Calculated properties

Formula & Symmetry & Case & Method & Remark & Result \\
\hline
TlNiPdF$_5$ & Imma & - & r²SCAN+U & - & Neel temperature 17 K; T$_{ord}$ (mean field) 32 K; Curie–Weiss temperature -19 K; magnon bandwidth W 10 meV; maximum magnon propagation speed 4.3 km/s; lowest magnon velocity 1.3 km/s \\
SrPtF$_6$ & P-31c & - & r2SCAN & - & conduction-band Fröhlich electron–phonon coupling constant 9.70; hole Fröhlich parameter α$_h$ 12.4; average LO phonon energy 37 meV \\
CsP3O8 & P-1 & - & HSE06 & - & calculated VBM–CBM gap 6.74 eV \\
SrScRh$_4$ & F-43m & - & r2SCAN & - & shortest Rh–Rh distance 2.64 angstrom; closest Sc–Rh contact distance 3.10 angstrom; closest Sr–Rh contact distance 3.11 angstrom \\
Sc₂In₃UTe₆ & C2/m & - & r²SCAN+rVV10 & - & net spin moment 0.25 μB/atom \\
brunogeierite (iron orthogermanate) & - & - & revPBE & - & heat of formation -1.11 eV/atom \\
BaPt2P3 & P21/c & Ge on P's site, site 4e at 0.28 0.62 0.58, in the growth that favours it most & r²SCAN with HSE06 band edges & further charges may be stable & midgap formation energy 0.58 eV \\
Nb3AsS6 & P21/m & - & rev-vdW-DF2 & - & electronic DOS in a window of about ±0.4 eV centered on the Fermi energy 0.475 states/eV per atom \\